## monoclinic Ca4Ni3CoSi8O24 (space group P2, monoclinic)
r2SCAN+U results
energy above hull: 0.0 meV/atom
density: 3.79 g/cm³